First-principles data

Task: estimate the DFT (PBEsol) result for cubic CsCdCl3 (Pm-3m) (at 1 GPa).
Answer: lowest optical-branch frequency at the BZ center (negative for an imaginary mode) 46.41 1/cm

Task: estimate the DFT (PBEsol) result for PdSiGe (I-4m2).
Answer: lowest optical-branch frequency at the BZ center (negative for an imaginary mode) 126.4 1/cm